Calculated properties

Calculations on Sc3ZnAl (Cmcm) with r²SCAN yield a worst-axis resistivity scaling figure of merit ρ0 × λ of 35.3 ×10⁻¹⁶ Ω m² and a spin polarization of the current of 8 %.
With r²SCAN, we obtain for Ba12Rh2Au5 (C2/m) a worst-axis resistivity scaling figure of merit ρ0 × λ of 57.7 ×10⁻¹⁶ Ω m².
With r²SCAN+rVV10, we obtain for Y2ScTe2 (P4/mbm) a worst-axis resistivity scaling figure of merit ρ0 × λ of 59.1 ×10⁻¹⁶ Ω m².
Calculations on monoclinic Ir₄Mg₅Sn (C2/m, No. 12) with r²SCAN yield a worst-axis resistivity scaling figure of merit ρ0 × λ of 20.6 ×10⁻¹⁶ Ω m².
With r²SCAN, we obtain for YCuSi (P63/mmc) a worst-axis resistivity scaling figure of merit ρ0 × λ of 34.0 ×10⁻¹⁶ Ω m².
Calculations on tetragonal HgPb₂Y (P4/mmm, No. 123) with r²SCAN yield a worst-axis resistivity scaling figure of merit ρ0 × λ of 14.1 ×10⁻¹⁶ Ω m².
Calculations on monoclinic GaLa₂Ru (P2₁/m, No. 11) with r²SCAN yield a worst-axis resistivity scaling figure of merit ρ0 × λ of 21.7 ×10⁻¹⁶ Ω m².
Calculations on tetragonal GeHfLa (I4/mmm, No. 139) with r²SCAN yield a worst-axis resistivity scaling figure of merit ρ0 × λ of 71.0 ×10⁻¹⁶ Ω m² and a spin polarization of the current of 35 %.